Task: estimate the r2SCAN+rVV10 result for Hf2S(0001) on a Ta2AlC(0001) substrate.
Answer: work of separation W_sep 4.47 J m-2, smallest cross-interface atomic separation 2.72 Å and V_CPD -0.79 eV

Task: estimate the r2SCAN+rVV10 result for P63mc InN(0001)A on P-3m1 SnS2(0001).
Answer: work of separation W_sep 1.22 J m-2 and smallest cross-interface atomic separation 1.60 Å

Task: estimate the r2SCAN+rVV10 result for P42/mnm GeO2(101) on R-3 MnTiO3(0001).
Answer: work of separation W_sep 0.904 J m-2, smallest cross-interface atomic separation 2.10 Å and interface dipole 0.955 eV

Task: estimate the r2SCAN+rVV10 result for NbPd3(001) on a TaC(100) substrate.
Answer: work of separation W_sep 3.45 J m-2, smallest cross-interface atomic separation 2.09 Å and V_CPD 1.22 eV

Q: What does r2SCAN+rVV10 give for Sb2S3(100) on a MgGeP2(001) substrate?
A: The work of separation W_sep is 0.593 J m-2, the smallest cross-interface atomic separation is 2.10 Å and the interface dipole is -0.146 eV.

Q: What does r2SCAN+rVV10 give for Co2MnSi(110) on an YScO3(100) substrate (remark: this method failed a lab check: work of separation)?
A: The work of separation W_sep is 1.75 J m-2.

Q: What does r2SCAN+rVV10 give for P63mc BeO(10-10) on C2/m BiSe2(10-1)?
A: The work of separation W_sep is 0.49 J m-2, the smallest cross-interface atomic separation is 2.41 Å and the interface dipole is -0.02 eV.

Q: What does r2SCAN+rVV10 give for CeO2(111) on a Li2S(111) substrate?
A: The work of separation W_sep is 1.41 J m-2, the smallest cross-interface atomic separation is 1.82 Å and the interface dipole is 0.828 eV.

Task: estimate the r2SCAN+rVV10 result for Fd-3m C(100) on I222 Ag2BaSnS4(001).
Answer: work of separation W_sep 1.37 J m-2, smallest cross-interface atomic separation 1.81 Å and interface dipole 0.63 eV

Q: What does r2SCAN+rVV10 give for P213 RhSi(111) on P63/mmc C(0001)?
A: The work of separation W_sep is 0.78 J m-2, the smallest cross-interface atomic separation is 2.37 Å and the V_CPD is 0.70 eV.

Q: What does r2SCAN+rVV10 give for BaBr2(100) on a SnO2(100) substrate?
A: The work of separation W_sep is 0.77 J m-2, the smallest cross-interface atomic separation is 2.68 Å and the interface dipole is -0.05 eV.

Q: What does r2SCAN+rVV10 give for PaN(100) on a Ni2B(211) substrate?
A: The work of separation W_sep is 3.65 J m-2, the smallest cross-interface atomic separation is 2.04 Å and the V_CPD is -2.72 eV.